Simulation summary

compound  space group  case  theory  result  experiment
RhTi2  I4/mmm  -  r2SCAN  cell length a 3.052 Å; lattice constant c 9.817 Å; crystallographic density Dx 7.214 g/cm3; mean nearest-neighbour distance 2.678 Å; mean bond length at the Rh site for 8-fold coordination 2.678 Å  a = 3.078, c = 9.882 Å (MoSi2 type); RhTi2 (phase not stated): density 6.76 g/cm³
MnSn2  I4/mcm  -  r²SCANh  cell length a 6.779 Å; lattice constant c 5.629 Å  a = 6.659 Å (CuAl2 (C16) type, X-ray diffraction)
AuBa2Ge3Pd4  P-4m2  Cu substitutional on Au, on 1 of 4 sublattice sites  r2SCAN  cell length a 4.558 Å; lattice constant c 10.23 Å; average distance from the impurity site to the 4 nearest atoms 2.572 Å; relative variation of the volume per atom -0.800 %  -
AlFe  Pm-3m  -  r2SCAN  cell length a 2.851 Å; crystallographic density Dx 5.936 g/cm3; mean nearest-neighbour distance 2.469 Å  a = 2.91 Å (B2), density 5.6 g/cm³
CuAl2-type FeGe2  -  Mn substitutional on Fe, on 1 of 8 sublattice sites  r2SCAN  cell length a 5.934 Å; lattice constant c 4.925 Å; average distance from the impurity site to the 10 nearest atoms 2.551 Å; relative variation of the volume per atom 0.692 %  -
O3SnSr  Imma  -  r2SCAN  cell length a 5.717 Å; cell parameter along the b axis 8.050 Å; lattice constant c 5.763 Å; crystallographic density Dx 6.368 g/cm3; mean nearest-neighbour distance 2.145 Å; mean bond length at the Sr site for 5-fold coordination 2.595 Å  O3SnSr (orthorhombic, Pnma): density 6.56 g/cm³ (powder, X-ray density)
As3B6InN4  Imm2  -1.6% equibiaxial strain in (010)  r2SCAN  cell length a 2.996 Å; cell parameter along the b axis 3.073 Å; lattice constant c 30.54 Å; crystallographic density Dx 5.439 g/cm3; mean nearest-neighbour distance 1.807 Å; shortest In–neighbor distance in the first coordination shell 2.115 Å  -
Hg3STe2  Imm2  -  PBEsol  cell length a 4.469 Å; cell parameter along the b axis 13.42 Å; lattice constant c 6.266 Å; crystallographic density Dx 7.855 g/cm3; mean nearest-neighbour distance 2.643 Å  -
Pt5Se9Te  Cm  -  r²SCAN+D3(BJ)  cell length a 12.29 Å; cell parameter along the b axis 3.765 Å; lattice constant c 14.03 Å; crystallographic density Dx 9.424 g/cm3; mean nearest-neighbour distance 2.522 Å; ∠(a, c) of the conventional cell 100.3 °  -
Si2W3  P4/mbm  +2% equibiaxial strain in (001)  r2SCAN  cell length a 6.695 Å; lattice constant c 3.236 Å; crystallographic density Dx 13.92 g/cm3; mean nearest-neighbour distance 2.552 Å; shortest W–neighbor distance in the first coordination shell 2.538 Å; largest W–ligand distance in the first coordination shell 2.609 Å  -
Ir8Ni  I4/mmm  -1% equibiaxial strain in (110)  r2SCAN  cell length a 8.102 Å; lattice constant c 3.787 Å; crystallographic density Dx 21.34 g/cm3; mean nearest-neighbour distance 2.674 Å; shortest Ir–neighbor distance in the first coordination shell 2.672 Å; largest Ir–ligand distance in the first coordination shell 2.708 Å  -
Mg6RhAg2  P-3m1  -  r2SCAN  cell length a 4.667 Å; lattice constant c 8.748 Å  -
CuHf2PdTi2  Cmmm  -3.6% equibiaxial strain in (001)  r2SCAN  cell length a 4.185 Å; cell parameter along the b axis 10.75 Å; lattice constant c 4.481 Å; crystallographic density Dx 10.26 g/cm3; mean nearest-neighbour distance 2.709 Å; shortest Cu–neighbor distance in the first coordination shell 2.692 Å  -
pyrite CoS2  -  -  BEEF-vdW  cell length a 5.561 Å  a = 5.535 Å
TbPO4  I41/amd  -  r²SCAN+D3  cell length a 6.901 Å; lattice constant c 6.034 Å  a = 6.94, c = 6.068 Å (tetragonal)
HfSTe5Zr2  Cm  -1% equibiaxial strain in (001)  r²SCAN+D3(BJ)  cell length a 14.87 Å; cell parameter along the b axis 3.871 Å; lattice constant c 9.641 Å; crystallographic density Dx 6.479 g/cm3; mean nearest-neighbour distance 2.767 Å; shortest Te–neighbor distance in the first coordination shell 2.865 Å  -